We ran r²SCAN on the (112) surface of MnGe2 (space group I4/mcm) and found that its surface energy σ is 1.01 J/m2.